Calculated properties

VNb7 (I4/mmm) by r2SCAN => net magnetic moment 0.00 μB per formula unit
AgGa15Bi8P8 (C2) by r2SCAN+rVV10 => total spin moment 0.00 μB per formula unit
La2MgMnO6 (P21/c) by r2SCAN+U => total spin moment 0.00 μB per formula unit
2H-MoTe2 by r2SCAN+rVV10 => magnetic moment per formula unit 0.00 μB
ZnMgSi2P4 (P21) by r2SCAN+rVV10 => total magnetic moment 0.00 μB/formula unit
Sn2Rb2O3 (R-3m) by r2SCAN => total spin moment 0.00 μB/formula unit
GaZnRhCr (F-43m) by r2SCAN => magnetic moment 3.31 μB per formula unit
NO2NbF6 (Cmmm) by r2SCAN+rVV10 => total spin moment per formula unit 0.00 μB